Li4FeAlO6 [C2]
functional: r2SCAN+U
Fe–O nearest-neighbor distance: 1.86 Å
Al–O nearest-neighbor distance: 1.89 Å
Li–O nearest-neighbor distance: 1.98 Å

Pt6AgZn10 [P-31m]
functional: r²SCAN
Pt–Zn nearest-neighbor distance: 2.57 Å
closest Zn–Zn contact distance: 2.60 Å
Ag–Zn nearest-neighbor distance: 2.74 Å